Simulation summary

## distrontium cuprate (Sr2CuO3) [Immm], (001) biaxial strain, ε = +2.4%
PBEsol+DMFT results
linear specific heat coefficient γ: 2.472 mJ/(mol K²)

## Gd2Rh3Al [R-3m]
PBEsol+DMFT results
linear specific heat coefficient γ: 5.886 mJ/(mol K²)

## Co2Ni3Pt3Al4 [Pm], superlattice with 1/1 periodicity
PBEsol+DMFT results
linear specific heat coefficient γ: 36.10 mJ/(mol K²)

## HfFeBC [P4/nmm], (001) biaxial strain, ε = +3%
PBEsol+DMFT results
remark: not the ground state
linear specific heat coefficient γ: 14.408 mJ/(mol K²)

## Au5Ni2 [I4/mmm], 2 GPa
PBEsol+DMFT results
linear specific heat coefficient γ: 27.377 mJ/(mol K²)

## Ni5Ge [C2/m]
PBEsol+DMFT results
linear specific heat coefficient γ: 27.870 mJ/(mol K²)

## Co4PtCu4 [I4/mmm]
PBEsol+DMFT results
linear specific heat coefficient γ: 179.73 mJ/(mol K²)

## CoNiW2As4 [P-3m1], keeping the CoNiW2P4 lattice
PBEsol+DMFT results
linear specific heat coefficient γ: 6.616 mJ/(mol K²)

## L12 TiIr3
PBEsol+DMFT results
linear specific heat coefficient γ: 7.056 mJ/(mol K²)

## RhPdO2 [R-3m]
PBEsol+DMFT results
linear specific heat coefficient γ: 1.836 mJ/(mol K²)

## VPd [Pmma], +1.5% strain along the [100] axis, no transverse cell relaxation
PBEsol+DMFT results
linear specific heat coefficient γ: 9.588 mJ/(mol K²)

## Mn2SiGe [P2_1], +1.6% biaxial strain in (001), no Poisson relaxation
PBEsol+DMFT results
linear specific heat coefficient γ: 30.524 mJ/(mol K²)

## MoPt2-type VPt2
PBEsol+DMFT results
linear specific heat coefficient γ: 6.198 mJ/(mol K²)

## NiAl5 [I4/mcm]
PBEsol+DMFT results
linear specific heat coefficient γ: 2.868 mJ/(mol K²)

## Co2PdPtNi5 [Cm]
PBEsol+DMFT results
linear specific heat coefficient γ: 232.20 mJ/(mol K²)

## TaTi2S4Se2 [P3m1]
PBEsol+DMFT results
linear specific heat coefficient γ: 7.218 mJ/(mol K²)